Computed values

Calculations on TiNb10Cu (P4mm, tetragonal) with anisotropic Eliashberg theory in r2SCAN yield an anisotropic Eliashberg Tc (r2SCAN) of 16.2 K.
Calculations on Ba3Sc4O9 (R-3m, rhombohedral) (start: r²SCAN) with GW (G₀W₀@r2SCAN) yield a computed VBM–CBM gap of 5.35 eV.